DFT results

According to r2SCAN+rVV10 with HSE06 band edges, substitutional B on the W site in 2H-tungsten disulfide (P63/mmc) (remark: further charges may be stable) has a number of unpaired spins in charge state 0 of 1 and a number of unpaired spins in charge state -1 of 2. According to r2SCAN with spin–orbit coupling, hole carriers in Cs2F6GaNa (R-3m) (remark: The holes are so heavy that they may hop rather than move in bands, which the calculation assumes) has a 300 K Seebeck coefficient when doped to 1e+18 carriers per cubic centimeter of 817 μV/K, a 300 K Seebeck coefficient when doped to 1e+19 carriers per cubic centimeter of 618 μV/K, a 300 K Seebeck coefficient when doped to 1e+20 carriers per cubic centimeter of 420 μV/K and a 300 K Seebeck coefficient when doped to 1e+21 carriers per cubic centimeter of 222 μV/K. At the DFT (r2SCAN) level, CuIn3P2S2 (P-4m2) shows an ab-plane hole mass of 1.1 m₀ and a c-axis hole mass mh,c of 1.5 m₀. According to DFT (r2SCAN), the (10-11) surface of BaSi4O9 (P-6c2) (remark: perhaps lowered by a distortion) has a surface energy σ of 1.47 J m⁻². At the DFT (r2SCAN) level, LaOPTi (P4/nmm) (remark: metallic, and in good metals electrons carry most of the heat) shows a B/G ratio of 2.09, a vl of 5.33 km s⁻¹, a speed of sound (transverse waves) of 2.88 km s⁻¹, an average sound velocity of 3.21 km s⁻¹, a Debye temperature θD of 359 K and a κL,min of 0.87 W/(m K). At the DFT (r2SCAN) level, Ga2Rh4Y (Pnma) shows a (ρλ)_max (worst transport axis) of 33.0 ×10⁻¹⁶ Ω m². At the r2SCAN shifted to the HSE06 gap level, Al2CaP4Sr2 (C2/m) shows a calculated excess of the optical onset over the energy gap of 0.49 eV, a photon energy at which the direct absorption coefficient reaches 10 μm⁻¹ of 2.61 eV, a coefficient of direct absorption for 589 nm light of 1.9 per μm and a η_max of an ideal 0.5 μm thick solar cell (direct transitions only) of 19.2 %. At the r2SCAN and r2SCAN+rVV10 level, AsBaMgSbSr (Cmc21) (remark: signs depend on the cell's orientation) shows an ionic contribution to the Pockels coefficient r33 of -2.40 pm/V, an ionic contribution to the Pockels coefficient r23 of 0.89 pm/V, an ionic contribution to the Pockels coefficient r42 of 0.37 pm/V, an ionic contribution to the Pockels coefficient r13 of -0.13 pm/V and an ionic contribution to the Pockels coefficient r51 of -0.30 pm/V.